When Al₂Bi₂Se₅ [#164] is calculated with r²SCAN+rVV10, the unit cell volume is 220.9 Å³, the number of atoms in the cell is 9 and the volume per atom is 24.54 Å³. We ran SevenNet-l3i5 (machine-learned potential) on HfO₄Zr [#59] and found that its unit cell volume (12 atoms) is 138.1 Å³ and its volume per atom is 11.51 Å³. We ran HSE06 on Ba₃Bi₄Br₈I₄Sr₉ [#12] and found that its unit cell volume (56 atoms) is 2363 Å³. When Co2Ag2GaSb [P-6m2] is calculated with MACE-MPA-0 (machine-learned potential), the unit cell volume is 93.29 Å³ and the number of atoms in the cell is 6. When Ag₄Zn [#71] is calculated with PET-MAD-S 1.6 (machine-learned potential), the unit cell volume (Z = 2) is 167.3 Å³. When Cu2Al2SeTe3 [C2] is calculated with GGA-PBEsol, the unit cell volume is 406.9 Å³ and the number of atoms in the cell is 16. When C26H40FeN2O2 [P-1] is calculated with r²SCAN+rVV10, the unit cell volume is 551.0 Å³ and the number of formula units Z is 1. We ran PBE+D3 on InBN2 [P-4m2] and found that its unit cell volume (4 atoms) is 40.09 Å³. When CeClO₄Sb [#12] is calculated with r²SCAN, the unit cell volume is 492.5 Å³ and the number of atoms in the cell is 28. We ran OFR2 on Co₄GaGe₃ [#146] and found that its unit cell volume (hexagonal axes, 24 atoms) is 286.8 Å³. We ran PET-OMAD-S (machine-learned potential) on Pb5Si3 [Amm2] and found that its unit cell volume is 515.1 Å³, its number of formula units Z is 2 and its volume per atom is 32.19 Å³. We ran MACE-MPA-0 (machine-learned potential) on CoFe₂Ni [#65] and found that its unit cell volume is 91.66 Å³ and its number of formula units Z is 2.